Computed values

| Formula | Space group | Method | Conventional cell volume [Å³] | Number of atoms in the cell |
|---|---|---|---|---|
| cubic Nb2MoAl | Fm-3m | r2SCAN | 268.7 | 16 |